Calculated properties

formula	symmetry	functional	volume of the conventional unit cell [Å³]	number of formula units Z	volume per atom [Å³]
MgZnAl4O8	F-43m, #216	SevenNet-l3i5 (machine-learned potential)	546.3	4	9.755